First-principles data

SG4 gives RbN3 (space group R-3m) a me* of 1.03 m₀. DFT (r2SCAN) predicts that Rb2H2P2O6·2H2O (space group P2_1/c) has an effective hole mass parallel to b of 7.0 m₀ and an effective mass of holes in the c direction of 10 m₀. DFT (r2SCAN) predicts that AgRuTeO6 (space group P-31c) (at 300 K) has a phononic part of the thermal conductivity for heat flow along the crystallographic a axis of 7.8 W m⁻¹ K⁻¹, a κL along b of 7.8 W m⁻¹ K⁻¹ and a κL along c of 1.8 W m⁻¹ K⁻¹. DFT (r2SCAN) predicts that the strontium silver aluminum germanide Sr2Ag3AlGe4 (space group P-4m2) has a ⟨V_Bader⟩(Sr) of 19.0 Å³, a ⟨V_Bader⟩(Ag) of 22.1 Å³, a ⟨V_Bader⟩(Al) of 11.3 Å³ and a ⟨V_Bader⟩(Ge) of 24.6 Å³. r2SCAN+rVV10 gives a hexagonal LiO(11-20)/cubic Lu2O3(110) junction a separation work of 1.72 J m⁻², a shortest interfacial contact distance of 1.84 angstrom and an interface dipole (ID) of 0.0935 eV. DFT (PBEsol) predicts that Sr2Cu2HgO2Se2 (space group I4/mmm) has a formation energy from the elements of -1.14 eV per atom. r2SCAN+rVV10 predicts that the neutral point defect Va_In in praseodymium indium telluride Pr2InTe (space group R-3m) (In-rich) has a defect formation enthalpy ΔHf of 1.91 eV. DFT (LDA) gives Sr2CuSb2O8 (space group C2/m) (on the lattice of Sr2CuP2O8) a maximum atom-resolved spin moment of 0.147 μ_B.